monoclinic LiLaC2O6 (C2/c, #15) (300 K) was studied in DFT-r2SCAN, where its upper cut-off frequency enclosing 50% of the integrated spectral thermal conductivity κ(ω) equals 55 cm-1 and its upper cut-off frequency enclosing 90% of the integrated spectral thermal conductivity κ(ω) equals 174 cm-1.

Within DFT-r2SCAN, SmPdAl (Pnma) is found to have a bulk modulus K of 98 GPa.

cubic CdSiF6 (Fm-3m, #225) was studied in DFT (LDA), where its lowest optical phonon frequency at Γ (imaginary shown as negative) equals -79.14 cm-1.

orthorhombic Pt6MoNb (Pmm2, #25) was studied in DFT-r2SCAN, where its DOS at E_F equals 0.55 per eV per atom.

Within DFT-HSE06, orthorhombic Hg6Ag2Sr (Immm, #71) is found to have a volume per atom of 25.8 Å3/atom.

Within the study of adsorption in HSE06+D4 (starting from r2SCAN's structures), a (110)-oriented orthorhombic Nb8KO14 surface (Pbam, #55) is found to have an energy of adsorption of CO from the D4-corrected HSE06 hybrid functional of -1.00 eV.

orthorhombic NbSr3As3O (Pnma, #62) was studied in r2SCAN+rVV10, where its average volume of strontium atoms by Bader partitioning equals 20.1 Å^3, its average volume of niobium atoms by Bader partitioning equals 16.6 Å^3, its average volume of arsenic atoms by Bader partitioning equals 42.2 Å^3 and its average volume of oxygen atoms by Bader partitioning equals 17.4 Å^3.

monoclinic Cd2Ge2Sb3P (C2, #5) was studied in DFT-HSE06 (remark: doubtful: it includes the strain energy of another functional's geometry), where its enthalpy of formation equals -0.04 eV per atom.

A vacancy on the magnesium sublattice in tetragonal Zn3Mg2SeS4 (I-4m2, #119) was studied in r2SCAN with HSE06 band edges (remark: further charges may be stable), where its ZPL of the conduction-band-to-defect transition (initial charge state -1) equals 1.51 eV, its lattice reorganization energy λ (e⁻ capture, initial q = -1) equals 0.41 eV, its average phonon energy ⟨ħω⟩ for electron trapping at a defect of charge -1 equals 38 meV, its Huang–Rhys factor S (lower bound, electron capture, q = -1) equals 10.8, its classical energy barrier to non-radiative electron capture by the defect in charge state -1 equals 0.74 eV and its free-to-bound emission peak (radiative electron capture, initial q = -1) equals 1.10 eV.

AlCr4Te8 (F-43m) was studied in r2SCAN+rVV10, where its theoretical band gap equals 0.00 eV.

Zr2SnSSe5 (Cm) (+0.8% biaxial strain in the (001) plane) was studied in r2SCANh, where its theoretical band gap equals 0.61 eV.

A complex of a gallium antisite on the antimony site and zinc at the gallium position in gallium antimonide was studied in DFT-HSE06 (remark: Ga_Sb(0) may not be converged), where its binding energy for Fermi level at the valence band maximum (energy cost of separating the pair) equals 0.36 eV and its binding energy for neutral defects (energy cost of separating the pair) equals 0.36 eV.